amorphous Mg61Ta32Ni7 was studied in r2SCAN (remark: a learned potential made the glass; the alloy has partly unmixed; some cells are partly ordered; this method failed its lab check), where its total thermal conductivity at 300 K equals 5.71 W/(m K), its electronic thermal conductivity at 300 K equals 5.24 W/(m K) and its vibrational thermal conductivity at 300 K equals 0.48 W/(m K).